Calculated properties

Mg6Bi2N (space group Fm-3m, cubic)
functional: PBEsol
energy of formation: -0.4 eV per atom

BaY2GeN4 (space group Cmcm, orthorhombic)
functional: r²SCAN
field gradient Vzz (Ba): 13.5 ×10²¹ V/m²
field gradient's asymmetry (Ba): 0.26
quadrupole coupling size (Ba): 77.2 MHz
highest NQR line (Ba): 39.1 MHz
field gradient Vzz (Y): 4.69 ×10²¹ V/m²
field gradient's asymmetry (Y): 0.37

ordered Zr0.5Ti0.5N (space group R-3m, rhombohedral)
functional: r²SCAN
thermal expansion at 300 K (a): 7.6 ppm/K
thermal expansion at 300 K (b): 7.6 ppm/K
thermal expansion at 300 K (c): 7.1 ppm/K

SeF6 (10-17) (space group R-3, rhombohedral)
functional: r²SCAN+rVV10
surface energy: 0.1 J/m²

NaC9H7O7 (space group P-1, triclinic), -1.5% uniaxial strain along [001]
functional: PBEsol
static permittivity: 5

Cu2Te (001) (space group C2/m, monoclinic), Te termination above Cu
functional: r²SCAN+rVV10
surface energy: 0.2 J/m²

ZnCd5S2SeTe3 (space group Cm, monoclinic)
functional: rSCAN
remark: doubtful: it includes the strain energy of another functional's geometry
energy of mixing from Cd6S2SeTe3 and Zn6S2SeTe3 in the Cm structure: 8.187 meV/atom

Mg2SnBr6 (space group P-31m)
functional: r²SCAN+rVV10
nearest neighbours (Mg–Br): 2.70 Å
nearest neighbours (Sn–Br): 2.96 Å